Calculated properties

r²SCAN+rVV10 gives the barium iridium chloride Ba3IrCl2 (space group C2/m, monoclinic) a ΔE_hull of 26 meV per atom, a crystal binding energy relative to isolated atoms of 4.42 eV/atom, an electronic DOS g(EF) of 0.65 per eV per atom, an unrenormalised electronic heat capacity coefficient of 9.18 mJ/(mol K²), a density of 5.67 g/cm^3 and a formation energy with SOC of -1.587 eV/atom.
r2SCAN gives Mg2Ag5Ga (space group Pbam) a ΔE_hull of 10 meV per atom, a crystal binding energy relative to isolated atoms of 2.69 eV/atom, an electronic DOS g(EF) of 0.27 per eV per atom, an unrenormalised electronic heat capacity coefficient of 5.12 mJ/(mol K²) and a density of 7.90 g/cm^3.
r2SCAN gives the potassium rhodium uranium sulfide KRhU2S4 (space group Cmcm, orthorhombic) a ΔE_hull of 46 meV per atom, a crystal binding energy relative to isolated atoms of 5.21 eV/atom, an electronic DOS g(EF) of 0.43 per eV per atom, an unrenormalised electronic heat capacity coefficient of 8.16 mJ/(mol K²), a density of 6.70 g/cm^3 and a formation energy with SOC of -1.569 eV/atom.
r2SCAN predicts that SrCa2RhIn intermetallic (space group P4/mmm, tetragonal) has a ΔE_hull of 91 meV per atom, a crystal binding energy relative to isolated atoms of 3.12 eV/atom, an electronic DOS g(EF) of 0.50 per eV per atom, an unrenormalised electronic heat capacity coefficient of 5.90 mJ/(mol K²) and a density of 4.08 g/cm^3.
r2SCAN predicts that the strontium nickel silicide Sr2Ni3Si2 (space group Pmma, orthorhombic) has a ΔE_hull of 63 meV per atom, a crystal binding energy relative to isolated atoms of 4.30 eV/atom, an electronic DOS g(EF) of 0.62 per eV per atom, an unrenormalised electronic heat capacity coefficient of 10.22 mJ/(mol K²) and a density of 5.09 g/cm^3.
r2SCAN gives ordered Mg1.5Zn0.5Au (space group Cmmm, orthorhombic) a ΔE_hull of 28 meV per atom, a crystal binding energy relative to isolated atoms of 2.69 eV/atom, an electronic DOS g(EF) of 0.27 per eV per atom, an unrenormalised electronic heat capacity coefficient of 1.92 mJ/(mol K²), a density of 8.45 g/cm^3 and a formation energy with SOC of -0.457 eV/atom.
r2SCAN predicts that Sr8RhGa2 intermetallic (space group C2/m, monoclinic) has a ΔE_hull of 88 meV per atom, a crystal binding energy relative to isolated atoms of 2.51 eV/atom, an electronic DOS g(EF) of 0.25 per eV per atom, an unrenormalised electronic heat capacity coefficient of 6.6 mJ/(mol K²) and a density of 3.90 g/cm^3.
r²SCAN+rVV10 predicts that the rubidium mercury palladium iodide Rb2Hg2PdI4 (space group I4/mmm, tetragonal) has a ΔE_hull of 102 meV per atom, a crystal binding energy relative to isolated atoms of 2.33 eV/atom, an electronic DOS g(EF) of 0.15 per eV per atom, an unrenormalised electronic heat capacity coefficient of 3.15 mJ/(mol K²), a density of 6.22 g/cm^3 and a formation energy with SOC of -0.820 eV/atom.
r2SCAN gives the lanthanum platinum oxide La2PtO4 (space group I4/mmm, tetragonal) a ΔE_hull of 78 meV per atom, a crystal binding energy relative to isolated atoms of 6.33 eV/atom, an electronic DOS g(EF) of 0.21 per eV per atom, an unrenormalised electronic heat capacity coefficient of 3.50 mJ/(mol K²), a density of 8.50 g/cm^3 and a formation energy with SOC of -2.774 eV/atom.
r2SCAN predicts that Y2Ni3AuGe4 (space group P-4m2) has a ΔE_hull of 19 meV per atom, a crystal binding energy relative to isolated atoms of 4.78 eV/atom, an electronic DOS g(EF) of 0.42 per eV per atom, an unrenormalised electronic heat capacity coefficient of 10.0 mJ/(mol K²), a density of 8.41 g/cm^3 and a formation energy with SOC of -0.675 eV/atom.
r2SCAN predicts that Ca2AgZn4Al3 intermetallic (space group P-4m2, tetragonal) has a ΔE_hull of 69 meV per atom, a crystal binding energy relative to isolated atoms of 2.62 eV/atom, an electronic DOS g(EF) of 0.44 per eV per atom, an unrenormalised electronic heat capacity coefficient of 10.3 mJ/(mol K²) and a density of 4.51 g/cm^3.
r²SCAN+rVV10 gives LaYAsTe (space group R3m, rhombohedral) a ΔE_hull of 13 meV per atom, a crystal binding energy relative to isolated atoms of 5.37 eV/atom, an electronic DOS g(EF) of 0.41 per eV per atom, an unrenormalised electronic heat capacity coefficient of 3.88 mJ/(mol K²), a density of 6.16 g/cm^3 and a formation energy with SOC of -1.833 eV/atom.
r2SCAN predicts that Cu5AuZn4 intermetallic (space group P4/mmm, tetragonal) has a ΔE_hull of 25 meV per atom, a crystal binding energy relative to isolated atoms of 2.97 eV/atom, an electronic DOS g(EF) of 0.25 per eV per atom, an unrenormalised electronic heat capacity coefficient of 5.8 mJ/(mol K²), a density of 10.03 g/cm^3 and a formation energy with SOC of -0.098 eV/atom.
r2SCAN predicts that Hf2ZnSb (space group P21/m) has a ΔE_hull of 79 meV per atom, a crystal binding energy relative to isolated atoms of 4.60 eV/atom, an electronic DOS g(EF) of 0.43 per eV per atom, an unrenormalised electronic heat capacity coefficient of 4.00 mJ/(mol K²), a density of 11.3 g/cm^3 and a formation energy with SOC of -0.418 eV/atom.
r2SCAN predicts that Ti8C3P2N3 (space group P-3m1, trigonal) has a ΔE_hull of 65 meV per atom, a crystal binding energy relative to isolated atoms of 6.48 eV/atom, an electronic DOS g(EF) of 0.29 per eV per atom, an unrenormalised electronic heat capacity coefficient of 11.0 mJ/(mol K²) and a density of 4.92 g/cm^3.
r2SCAN gives Mn5Ga3Ge2 (space group Cmcm) a ΔE_hull of 86 meV per atom, a crystal binding energy relative to isolated atoms of 3.36 eV/atom, an electronic DOS g(EF) of 0.63 per eV per atom, an unrenormalised electronic heat capacity coefficient of 14.8 mJ/(mol K²) and a density of 6.84 g/cm^3.
r2SCAN predicts that Mg2Ag6In intermetallic (space group P4_2/mnm, tetragonal) has a ΔE_hull of 8 meV per atom, a crystal binding energy relative to isolated atoms of 2.68 eV/atom, an electronic DOS g(EF) of 0.28 per eV per atom, an unrenormalised electronic heat capacity coefficient of 6.03 mJ/(mol K²) and a density of 8.30 g/cm^3.
r2SCAN predicts that the nickel gallium antimonide Ni12GaSb3 (space group P4/mmm, tetragonal) has a ΔE_hull of 21 meV per atom, a crystal binding energy relative to isolated atoms of 4.29 eV/atom, an electronic DOS g(EF) of 0.54 per eV per atom, an unrenormalised electronic heat capacity coefficient of 20.2 mJ/(mol K²), a density of 9.71 g/cm^3 and a formation energy with SOC of -0.141 eV/atom.
r2SCAN predicts that BaSrSnGe (space group Amm2) has a ΔE_hull of 36 meV per atom, a crystal binding energy relative to isolated atoms of 3.49 eV/atom, an electronic DOS g(EF) of 0.29 per eV per atom, an unrenormalised electronic heat capacity coefficient of 2.72 mJ/(mol K²), a density of 5.03 g/cm^3 and a formation energy with SOC of -0.749 eV/atom.
r²SCAN+rVV10 gives the lanthanum osmium chloride La3OsCl3 (space group P2_1/m, monoclinic) a ΔE_hull of 0.0 meV per atom, a crystal binding energy relative to isolated atoms of 5.37 eV/atom, an electronic DOS g(EF) of 0.12 per eV per atom, an unrenormalised electronic heat capacity coefficient of 1.89 mJ/(mol K²), a density of 5.54 g/cm^3 and a formation energy with SOC of -1.751 eV/atom.
r2SCAN gives CaRu2P2 (space group I4/mmm) a ΔE_hull of 0.0 meV per atom, a crystal binding energy relative to isolated atoms of 5.32 eV/atom, an electronic DOS g(EF) of 0.25 per eV per atom, an unrenormalised electronic heat capacity coefficient of 2.95 mJ/(mol K²) and a density of 6.24 g/cm^3.
r2SCAN predicts that Sc6Zn23Si (space group Fm-3m) has a ΔE_hull of 0.0 meV per atom, a crystal binding energy relative to isolated atoms of 2.43 eV/atom, an electronic DOS g(EF) of 0.31 per eV per atom, an unrenormalised electronic heat capacity coefficient of 21.9 mJ/(mol K²) and a density of 6.42 g/cm^3.
r2SCAN gives the cerium aluminum germanide Ce2Al3Ge4 (space group Cmce, orthorhombic) a ΔE_hull of 24 meV per atom, a crystal binding energy relative to isolated atoms of 4.32 eV/atom, an electronic DOS g(EF) of 0.38 per eV per atom, an unrenormalised electronic heat capacity coefficient of 8.10 mJ/(mol K²) and a density of 5.95 g/cm^3.
r²SCAN+rVV10 gives the yttrium silver copper telluride YAgCuTe3 (space group P2_1/m, monoclinic) a ΔE_hull of 101 meV per atom, a crystal binding energy relative to isolated atoms of 3.84 eV/atom, an electronic DOS g(EF) of 0.47 per eV per atom, an unrenormalised electronic heat capacity coefficient of 6.60 mJ/(mol K²), a density of 6.79 g/cm^3 and a formation energy with SOC of -0.644 eV/atom.